{"formula": "Si", "case": "B_Si-S_Si associate", "xc": "HSE06", "remark": "shallow levels aren't counted", "highest thermodynamically stable charge state [e]": 1, "lowest stable q [e]": 0}
{"formula": "yttrium palladium oxide Y2Pd2O5", "sg": "P42/m, tetragonal", "case": "on the lattice of Y2Co2O5", "xc": "PBEsol", "G_H [GPa]": 76.67, "E_VRH [GPa]": 207.6, "C11 [GPa]": 331.6, "C12 [GPa]": 171.1, "C13 [GPa]": 179.2}
{"formula": "strontium manganese gallium oxide Sr2MnGaO5", "sg": "Ima2, orthorhombic", "case": "neutral Cu_i, 36-atom cell, from the pure elements", "xc": "optPBE-vdW", "remark": "doubtful: it includes the strain energy of another functional's geometry", "formation energy E_f [eV]": 2.65}
{"formula": "Ba2UO2N2", "sg": "I4/mmm, tetragonal", "xc": "r²SCAN", "calculated minimum direct energy gap [eV]": 1.18, "calculated electronic band gap E_g with SOC included [eV]": 0.85}
{"formula": "weberite-type La3TaO7", "sg": "Cmcm, orthorhombic", "case": "electrons in the conduction band", "xc": "HSE06 + SOC", "absolute Seebeck coefficient S(T = 900 K) at doping level N = 1e+18 cm⁻³ [μV K⁻¹]": -732, "absolute Seebeck coefficient S(T = 900 K) at doping level N = 1e+19 cm⁻³ [μV K⁻¹]": -534, "absolute Seebeck coefficient S(T = 900 K) at doping level N = 1e+20 cm⁻³ [μV K⁻¹]": -336, "absolute Seebeck coefficient S(T = 900 K) at doping level N = 1e+21 cm⁻³ [μV K⁻¹]": -144}
{"formula": "La-Zn-Ga compound LaZn2Ga", "sg": "Amm2, orthorhombic", "xc": "r²SCAN", "bulk modulus B_0 [GPa]": 68}
{"formula": "indium zirconium selenide InZr4Se8", "sg": "R-3m, rhombohedral", "xc": "r²SCAN+rVV10", "ΔE_f [eV atom⁻¹]": -1.43}
{"formula": "yttrium gold sulfide Y6Au2S", "sg": "P21/c, monoclinic", "xc": "r²SCAN", "net magnetization [T]": 0.059, "spin polarization P at the Fermi energy [%]": 3}